DFT results

Mn2PtAu6 (C2/m) was studied in r²SCAN, where its energy above hull (E_hull) equals 38 meV atom⁻¹, its cohesive energy per atom equals 3.87 eV/atom, its density of states at the Fermi level equals 0.29 per eV per atom, its unenhanced Sommerfeld coefficient γ equals 6.21 mJ/(mol K²), its mass density equals 16.39 g/cc and its formation energy with SOC equals -0.246 eV/atom.